beta-mercury sulfide (F4̄3m) / PET-OMat-S+D3(BJ) (machine-learned potential) / cell volume (Z = 4): 207.5 Å³
sodium zinc arsenate (I4̄) / PBEsol / cell volume (Z = 2): 201.0 Å³
α-iodic acid (HIO₃) / HSE06+D3 / cell volume (Z = 4): 252.0 Å³
ordered Hf₀.₅Zr₀.₅O₂ (I4₁/a) / MACE-MPA-0 (machine-learned potential) / cell volume (24 atoms): 277.0 Å³ / volume per atom: 11.54 Å³
Ru₃Ga₂Sb₂ (C2/m) / PBE / cell volume: 267.0 Å³ / number of formula units Z: 2 / volume per atom: 19.07 Å³
PZT 50/50 (P4mm) / PBEsol / cell volume: 134.2 Å³ / number of atoms in the cell: 10
LiSiGeAs3 (Cc) / HSE06 / cell volume: 532.2 Å³ / number of atoms in the cell: 24
Ca₂Pd₃O₈ (C2/m) / r2SCAN+rVV10 / cell volume (Z = 2): 327.6 Å³
K₂Pd₃Te₄ (Fmmm) / LDA (remark: doubtful: it relaxed to a cell whose proportions differ from the given one's by over 8%) / cell volume (Z = 4): 968.5 Å³ / volume per atom: 26.90 Å³
Lu3AlO6 (R-3) / LDA / cell volume (hexagonal axes): 719.7 Å³ / number of formula units Z: 6 / volume per atom: 11.99 Å³
BaNdMn₂O₅ (P4/mmm) / r2SCAN / cell volume: 120.1 Å³ / number of formula units Z: 1
MnB₂O₄ (I4̄) / r2SCAN+U+rVV10 / cell volume (Z = 2): 121.4 Å³
Ag₃Sn (P6₃/mmc) / MACE-MPA-0 (machine-learned potential) / cell volume (8 atoms): 156.2 Å³
osmium dinitride (Pnnm) / PBEsol / cell volume: 53.59 Å³ / number of atoms in the cell: 6
Al₂AsN (Cm) / PBEsol / cell volume (Z = 6): 370.6 Å³
SrZrGeO₅ (C2/c) / PBEsol / cell volume (Z = 4): 448.3 Å³
MgGaP (P4/nmm) / PBEsol / cell volume: 114.1 Å³ / number of atoms in the cell: 6 / volume per atom: 19.02 Å³
ScNbCu2Al2 (I-42d) / r2SCAN / cell volume: 412.6 Å³ / number of atoms in the cell: 24
MgAl₂SnO₆ (P3̄m1) / vdW-DF2 / cell volume (Z = 1): 121.8 Å³
Bi₂B₃Br₃ (P1) / r2SCAN+rVV10 / cell volume (32 atoms): 880.0 Å³ / volume per atom: 27.50 Å³
BaYAgTe3 (Cmcm) / r2SCAN+rVV10 / cell volume: 769.2 Å³ / number of atoms in the cell: 24
Mg₃Hg₂STe₄ (Cm) / r2SCAN / cell volume: 647.0 Å³ / number of formula units Z: 2
ZnGe₂(NH₃)₂(CH₃)₂SeS₃ (P1) / HSE06 / cell volume (23 atoms): 319.9 Å³
rock-salt zinc oxide (Fm3̄m) / r2SCAN+rVV10 / cell volume: 77.68 Å³ / number of formula units Z: 4
lithium astatide (F4̄3m) / r2SCAN+rVV10 / cell volume (Z = 4): 282.6 Å³ / volume per atom: 35.33 Å³
YInAlN₃ (Imm2) / PBEsol / cell volume (12 atoms): 142.1 Å³ / volume per atom: 11.84 Å³
CoTi (Pm3̄m) / AM05 (remark: not the ground state) / cell volume: 25.14 Å³ / number of atoms in the cell: 2
Ca₃AsCl₃ (Pm3̄m) / SCAN / cell volume: 188.0 Å³ / number of atoms in the cell: 7
C₄H₉N₅ (C2/c) / optB88-vdW / cell volume: 1209 Å³ / number of atoms in the cell: 144
TaCuAl (Imma) / PBEsol / cell volume (12 atoms): 169.8 Å³
TaMoN₂ (Pmm2) / HISS+SOC / cell volume (Z = 1): 40.72 Å³
Cu2Sb-type dimanganese antimonide / r2SCAN / cell volume: 113.0 Å³ / number of formula units Z: 2 / volume per atom: 18.84 Å³